Simulation summary

scrutinyite-type SnO2 by optB88-vdW => unit cell volume 149.3 Å³, number of formula units Z 4, volume per atom 12.44 Å³
RhHf4N2 in #139 by PBEsol => cell volume V 202.4 Å³, number of formula units Z 2
RbBiFe2O5 in Pbcn by r²SCAN+rVV10 => volume of the unit cell 545.4 Å³, number of atoms in the cell 36
Cd4Te3Se in P-43m by PBE+D3(BJ) => unit cell volume (8 atoms) 268.3 Å³
In2CdGeAs4 in #121 by PBEsol => unit cell volume (Z = 2) 424.1 Å³, volume per atom 26.51 Å³
Zr2HfO6 in #137 by r²SCAN => volume of the unit cell (18 atoms) 202.1 Å³, volume per atom 11.23 Å³
In8NiGd2 in #123 by PBE+U => volume of the conventional unit cell 263.4 Å³, number of formula units Z 1, volume per atom 23.95 Å³
Hf2N2Se in P63/mmc by r²SCAN+D3(BJ) => volume of the unit cell 147.7 Å³, number of atoms in the cell 10
AlGa3Ir4Y2 in #115 by r²SCAN => cell volume 179.0 Å³, number of formula units Z 1
FeAg2O3 in #5 by r²SCAN => unit cell volume (Z = 4) 306.5 Å³
C4H16Cl2CuN4O8 in #2 by r²SCAN+U+rVV10 => volume of the conventional unit cell 306.2 Å³, number of formula units Z 1
Cs2MnBr6 in Fm-3m by PET-OMat-S (machine-learned potential) => conventional cell volume (Z = 4) 1332 Å³, volume per atom 36.99 Å³
Rh3SrAs2 in #12 by r²SCAN => cell volume V 630.7 Å³, number of atoms in the cell 36
Pd2CuMg in #123 by rVV10 => cell volume 59.92 Å³, number of formula units Z 1
CsLi2Ca2Br7 in I4/mmm by r²SCAN+rVV10 => cell volume V (24 atoms) 717.6 Å³
SrCaMgPBi in #36 by LDA => volume of the conventional unit cell 549.7 Å³, number of formula units Z 4
ordered ZnS0.4Se0.4Te0.2 in #160 by PET-OMat-S (machine-learned potential) => volume of the conventional unit cell (hexagonal axes) 701.2 Å³, number of atoms in the cell 30
In2SrGe2O8 in #147 by MACE-MPA-0 (machine-learned potential) => cell volume V 228.4 Å³, number of atoms in the cell 13, volume per atom 17.57 Å³
α-SnS in Pnma by r²SCAN => unit cell volume 203.9 Å³, number of formula units Z 4, volume per atom 25.49 Å³
Au3SbSeTe3 in #160 by vdW-DF3-opt1 => unit-cell volume (hexagonal axes) 619.0 Å³, number of atoms in the cell 24
Ni3La2Ba4O10 in #69 by r²SCAN+U => unit cell volume (76 atoms) 1221 Å³
NaCl-type RbI by r²SCAN => unit cell volume 406.0 Å³, number of atoms in the cell 8
ZnSiO3 in #62 by HSE06 => unit-cell volume 164.6 Å³, number of atoms in the cell 20
Cr in Pm-3n by vdW-DF3-opt2 => conventional cell volume (8 atoms) 91.55 Å³, volume per atom 11.44 Å³
MgBaAsH in #129 by PBEsol => unit cell volume 177.8 Å³, number of atoms in the cell 8, volume per atom 22.22 Å³
In2Rh4LaCa in #187 by PBEsol => volume of the conventional unit cell (8 atoms) 157.4 Å³, volume per atom 19.67 Å³
Ga2AgNaTe4 in #121 by r²SCAN => cell volume V 515.2 Å³, number of atoms in the cell 16
RuSc6Ge2 in #189 by r²SCAN => cell volume (9 atoms) 184.0 Å³
Sn2SrBa3O8 in #38 by PBEsol => unit cell volume 444.5 Å³, number of formula units Z 2
G-phase Ni16Sc6Ge7 by r²SCAN+rVV10 => unit cell volume (116 atoms) 1527 Å³
ZrCe2O6 in #139 by PBE => unit-cell volume 229.6 Å³, number of atoms in the cell 18, volume per atom 12.76 Å³
Ni2NbTi3 in #123 by LDA => cell volume V (6 atoms) 83.07 Å³, volume per atom 13.84 Å³